compound & space group & method & logarithmic volume derivative of the magnetic moment & bulk modulus under hydrostatic loading [GPa] \\
\hline
RhCaAsO6 & P-31c, No. 163 & r2SCAN & 0.04 & 110 \\